DFT results

| Formula | Symmetry | Functional | Remark | Result |
|---|---|---|---|---|
| monoclinic Al2In4Ba3 | C2/m | r2SCAN | - | energy above hull 45 meV/atom; cohesive energy 3.03 eV/atom; states at Fermi level 0.54 per eV per atom; unenhanced Sommerfeld coefficient 11.52 mJ/(mol K²); density 4.93 g/cm³ |
| amorphous Zr0.77Ti0.16B0.07 alloy | - | r2SCAN | a learned potential made the glass; some cells are partly ordered | states at Fermi level 1.1 per eV per atom; bare Sommerfeld coefficient 3.2 ×10⁻⁴ k_B/K per atom |